First-principles data

At the r2SCAN level, Ni2Pt (Cmcm) shows a worst-axis ρ_0λ of 8.31 ×10⁻¹⁶ Ω m² and a current spin polarisation P of 33 %.
At the r2SCAN level, YCoSn2 (P-1, triclinic) shows a worst-axis ρ_0λ of 87.8 ×10⁻¹⁶ Ω m².
According to r2SCAN, Ti3Ni4Al (P4/mmm, tetragonal) has a worst-axis ρ_0λ of 9.47 ×10⁻¹⁶ Ω m².
At the r2SCAN level, Y2Pd6Sb3 (P-62m, hexagonal) shows a worst-axis ρ_0λ of 25.8 ×10⁻¹⁶ Ω m².
At the r2SCAN level, Sr3Au3Si (C2/m) shows a worst-axis ρ_0λ of 85.2 ×10⁻¹⁶ Ω m².
According to r²SCAN+rVV10, CuPdS6 (P-1, triclinic) has a worst-axis ρ_0λ of 150 ×10⁻¹⁶ Ω m².
According to r2SCAN, CaNiAl2 (Cmcm, orthorhombic) has a worst-axis ρ_0λ of 18.6 ×10⁻¹⁶ Ω m².
According to r2SCAN, Ba2MgRh4Sn3 (P-4m2, tetragonal) has a worst-axis ρ_0λ of 26.8 ×10⁻¹⁶ Ω m².
At the r2SCAN level, Ag6InGa5 (C2/m) shows a worst-axis ρ_0λ of 12.4 ×10⁻¹⁶ Ω m².